{"formula": "Ta7Se12", "sg": "C2/m", "xc": "rVV10", "cell volume V (38 atoms) [Å³]": 830.6}
{"formula": "simple cubic antimony", "xc": "PET-OMat-S (machine-learned potential)", "cell volume V [Å³]": 29.74, "number of atoms in the cell": 1, "volume per atom [Å³]": 29.74}
{"formula": "Sc2PdCu", "sg": "P4/mmm", "xc": "r²SCAN", "cell volume V (4 atoms) [Å³]": 70.04, "volume per atom [Å³]": 17.51}
{"formula": "GaHg2CsSe4", "sg": "I222", "xc": "r²SCAN", "cell volume V (16 atoms) [Å³]": 528.7, "volume per atom [Å³]": 33.04}
{"formula": "α-titanium", "xc": "vdW-DF3-opt2", "cell volume V [Å³]": 33.84, "number of atoms in the cell": 2}
{"formula": "Cd3I5Cl", "sg": "P31m", "xc": "rev-vdW-DF2", "cell volume V [Å³]": 310.6, "number of atoms in the cell": 9, "volume per atom [Å³]": 34.51}
{"formula": "LiScS2", "sg": "R3m", "xc": "GGA-PBEsol", "cell volume V (hexagonal axes) [Å³]": 231.4, "number of formula units Z": 3}
{"formula": "In4TeSSe2", "sg": "Cm", "xc": "PBE+D3(BJ)", "cell volume V [Å³]": 481.3, "number of formula units Z": 2}
{"formula": "InGaN2", "sg": "R-3m", "xc": "GGA-PBE", "cell volume V (hexagonal axes, 12 atoms) [Å³]": 136.7, "volume per atom [Å³]": 11.39}
{"formula": "Zn3Hg2Cd3S8", "sg": "P3m1", "xc": "Stillinger-Weber (force field)", "cell volume V [Å³]": 365.7, "number of formula units Z": 1}
{"formula": "WTaO4", "sg": "Pmn2_1", "xc": "r²SCAN+U", "cell volume V (Z = 2) [Å³]": 143.6}
{"formula": "AlGaSb2", "sg": "R3m", "xc": "PET-OMat-S (machine-learned potential)", "cell volume V (hexagonal axes) [Å³]": 361.6, "number of formula units Z": 3, "volume per atom [Å³]": 30.13}
{"formula": "sillenite bismuth silicon oxide", "xc": "r²SCAN", "cell volume V [Å³]": 1092, "number of atoms in the cell": 66}
{"formula": "SbAlB2P4", "sg": "Pm", "xc": "r²SCAN", "cell volume V [Å³]": 133.7, "number of atoms in the cell": 8}
{"formula": "tungsten triselenide (WSe3)", "sg": "P4/ncc", "xc": "PBE+D3(BJ)", "cell volume V [Å³]": 446.2, "number of formula units Z": 4}
{"formula": "NiPdSi", "sg": "P-62m", "xc": "GGA-PBE", "cell volume V (Z = 3) [Å³]": 114.9, "volume per atom [Å³]": 12.77}
{"formula": "ZrHfSiGeO8", "sg": "I-4m2", "xc": "SOGGA", "cell volume V [Å³]": 268.0, "number of formula units Z": 2}
{"formula": "SmLaSb", "sg": "I4/mmm", "xc": "r²SCAN", "cell volume V [Å³]": 368.8, "number of formula units Z": 4}
{"formula": "PtMg2Ca", "sg": "Cmcm", "xc": "r²SCAN", "cell volume V [Å³]": 362.6, "number of atoms in the cell": 16, "volume per atom [Å³]": 22.66}
{"formula": "TmK2SbTe4", "sg": "P2/m", "xc": "r²SCAN+rVV10", "cell volume V (Z = 1) [Å³]": 276.8, "volume per atom [Å³]": 34.60}
{"formula": "RhAgS2", "sg": "R-3m", "xc": "LDA", "cell volume V (hexagonal axes, Z = 3) [Å³]": 221.7}
{"formula": "In4RhCa", "sg": "Pmma", "xc": "r²SCAN", "cell volume V [Å³]": 276.4, "number of formula units Z": 2}
{"formula": "bromotrifluoromethane (CBrF3)", "sg": "P2_1/c", "xc": "r²SCAN+rVV10", "cell volume V [Å³]": 335.2, "number of formula units Z": 4, "volume per atom [Å³]": 16.76}
{"formula": "TiNi3ZnSiO8", "sg": "R3m", "xc": "CHGNet 0.3.0 (machine-learned potential)", "cell volume V (hexagonal axes) [Å³]": 432.8, "number of formula units Z": 3}